Ni3IrGe2 (Pmc21) was studied in DFT (r2SCAN), where its mean Bader charge (Ni) equals 0.00 e, its mean Bader charge (Ir) equals -0.58 e and its mean Bader charge (Ge) equals 0.29 e.

Sc2Se3 (Fddd) was studied in DFT (r2SCAN), where its mean Bader charge (Sc) equals 1.80 e and its mean Bader charge (Se) equals -1.20 e.